crystal  space group  method  remark  result
ordered ZnSe0.8Te0.2  C2/m, #12  LDA  -  cell volume V 378.1 Å³; number of atoms in the cell 20
LaBaTe2  R-3m, #166  SevenNet-0 (machine-learned potential)  -  unit cell volume (hexagonal axes) 471.6 Å³; number of formula units Z 3
HfK2TeO6  Fm-3m, #225  r²SCAN  -  volume of the conventional unit cell (Z = 4) 513.5 Å³
Zr4O5N2  Cc, #9  r²SCAN  -  unit cell volume (Z = 8) 1062 Å³
Fe2As  P4/nmm, #129  N12  doubtful: it relaxed to a cell whose proportions differ from the given one's by over 8%  volume of the unit cell (6 atoms) 70.53 Å³
GaZr3C  Pm-3m, #221  PBEsol  -  cell volume V (5 atoms) 88.89 Å³; volume per atom 17.78 Å³
GaNiIrCd  F-43m, #216  PET-OMat-S (machine-learned potential)  -  cell volume (16 atoms) 239.1 Å³
W7Ta2  P-3m1, #164  PBEsol  -  volume of the unit cell 144.4 Å³; number of atoms in the cell 9; volume per atom 16.04 Å³
WLaO4  C2/c, #15  PET-OMAD-S (machine-learned potential)  -  volume of the unit cell 328.9 Å³; number of atoms in the cell 24; volume per atom 13.70 Å³
Zn5S2Se2Te  R3m, #160  PET-OMat-S+D3(BJ) (machine-learned potential)  -  volume of the conventional unit cell (hexagonal axes, 30 atoms) 672.5 Å³
In2CuAuSe4  I-4, #82  CAM-B3LYP  -  unit cell volume (16 atoms) 423.9 Å³; volume per atom 26.49 Å³
A-type Sc2O3  -  rigid-ion Morse (force field)  -  conventional cell volume (Z = 1) 58.74 Å³
Pb4Sn2S2Te3Se  Cm  PBEsol  -  volume of the conventional unit cell 698.6 Å³; number of atoms in the cell 24
ZrInGa2  I-4m2  rev-vdW-DF2  -  unit-cell volume (8 atoms) 153.4 Å³
Ba2NaO6Br  Fm-3m, #225  LDA  -  unit cell volume 526.0 Å³; number of formula units Z 4
Pb3SeTe2  Immm, #71  r²SCAN  -  cell volume 396.7 Å³; number of formula units Z 2
Cu2NiSiO5  C2/m  PBEsol  doubtful  unit cell volume 400.9 Å³; number of formula units Z 4; volume per atom 11.13 Å³
Al2B3N4Sb  Cm, #8  PET-OMAD-S (machine-learned potential)  -  unit cell volume (20 atoms) 205.5 Å³
Al2Ca3O6  I4/mmm, #139  PBEsol  -  unit-cell volume (22 atoms) 250.8 Å³
ordered ScP0.25Sb0.75  Cmmm, #65  LDA  -  unit cell volume 354.0 Å³; number of atoms in the cell 16; volume per atom 22.12 Å³
Cs2PtF4Br2  I4/mmm  PBEsol  -  unit cell volume 423.8 Å³; number of atoms in the cell 18
V2NiCoSb4  P-3m1, #164  PBEsol  -  unit-cell volume (8 atoms) 142.3 Å³
TlAsS2  P21/c  revPBE  it relaxed far from the starting structure  cell volume (Z = 8) 1171 Å³
TiSiN2O  Cm, #8  PBE  -  volume of the unit cell 266.5 Å³; number of atoms in the cell 20
monoclinic CaSi2O5  -  r²SCAN  -  volume of the conventional unit cell (32 atoms) 321.3 Å³
NaSbF6  Fm-3m, #225  LDA  -  cell volume V 539.9 Å³; number of atoms in the cell 32; volume per atom 16.87 Å³
Mg5Cd2O7  C2/m  PBEsol  -  unit-cell volume 294.9 Å³; number of formula units Z 2
ordered InP0.5As0.5  P-4m2, #115  PBE  -  volume of the unit cell 111.3 Å³; number of atoms in the cell 4; volume per atom 27.82 Å³
Hf2Ni4ZnGa  P-3m1  PET-OMat-S (machine-learned potential)  -  volume of the unit cell (8 atoms) 115.0 Å³
CuCoAl2  P4/mmm, #123  r²SCAN  -  unit-cell volume (4 atoms) 48.19 Å³
Ni2Cu2Al3In  I4mm  PBE  -  cell volume (16 atoms) 218.6 Å³
Co4Nb3As4  Cmm2, #35  r²SCAN  -  conventional cell volume 355.1 Å³; number of atoms in the cell 22; volume per atom 16.14 Å³